Simulation summary

Zn5CdS5Se [P3m1], neutral S vacancy (VS) (site 5 of 5), 36 atoms per supercell, pure elements as reference / DFT-PBE / formation energy 1.86 eV
Ga2AlSb3 [Pm], neutral Al vacancy (site 2 of 2), 24-atom cell, from the pure elements / DFT (LDA) (remark: doubtful: it includes the strain energy of another functional's geometry) / formation energy 2.42 eV
TaW2 [Fmmm], neutral Ta-on-W antisite, 36-atom cell, W-rich / DFT-PBE / formation energy 0.23 eV
Ru2CaBa3O9 [P-3m1], neutral Ba vacancy (VBa) (site 1 of 2), 30 atoms per supercell, pure elements as reference / MACE-MPA-0 (machine-learned potential) / formation energy 6.34 eV
TiTaNbC3 [Cm], neutral Nb vacancy, under +0.75% of biaxial strain in the (10-10) plane, 24-atom cell, from the pure elements / DFT-PBE (remark: doubtful: it includes the strain energy of another functional's geometry) / formation energy 5.34 eV
AlGaCu2Se4 [I-4], neutral Se vacancy (VSe), selenium chemical potential at its upper limit / r2SCAN+rVV10 / formation energy 3.15 eV
Si2CGe [P3m1], neutral Ge vacancy, under +2% of biaxial strain in the (0001) plane (on the ordered crystal's own axes), 36-atom cell, from the pure elements / rVV10 (remark: doubtful: it includes the strain energy of another functional's geometry) / formation energy 2.81 eV
Ta2Mo2S7Se [P3m1], neutral Mo vacancy (VMo) (site 1 of 2), 36 atoms per supercell, pure elements as reference / PET-OMat-S (machine-learned potential) (remark: doubtful: it includes the strain energy of another functional's geometry) / formation energy 5.98 eV
AgLa3SiS7 [P63], neutral La interstitial (La_i), 24 atoms per supercell, pure elements as reference / DFT (LDA) / formation energy 1.32 eV
Cd6S5Te [P3m1], neutral Li interstitial defect (Li_i), 36 atoms per supercell, pure elements as reference / MACE-MPA-0+D3(BJ) (machine-learned potential) / formation energy -0.91 eV
Cs2SiF6 [Fm-3m], neutral Cu interstitial, 36-atom cell, from the pure elements / DFT-r2SCAN / formation energy 3.86 eV
SnGe7 [P3m1], neutral Ge vacancy (VGe) (site 6 of 7), 32-atom cell, Sn-rich growth conditions / PET-OMat-S (machine-learned potential) / formation energy 2.40 eV
Mn2BiO6 [P-31m], neutral O vacancy (VO), oxygen chemical potential at its upper limit / DFT-r2SCAN / formation energy 1.52 eV
MoW3S8 [Pmm2], neutral S vacancy (VS) (site 3 of 4), 24 atoms per supercell, pure elements as reference / PBE+D3(BJ) / formation energy 3.44 eV
Ge5Si3 [P3m1], neutral Ge vacancy (VGe) (site 3 of 5), 32-atom cell, Si-rich growth conditions / rev-vdW-DF2 (remark: doubtful: it includes the strain energy of another functional's geometry) / formation energy 2.15 eV
Ti2NO [R-3m], neutral B interstitial defect (B_i), 28 atoms per supercell, pure elements as reference / PET-OMAD-S (machine-learned potential) / formation energy 3.34 eV